Calculated properties

At the HSE06 level, RbKH2Cl4 in I422 shows a computed smallest valence-to-conduction band separation at the same k-point of 6.77 eV and a computed E_gap with SO coupling of 6.74 eV.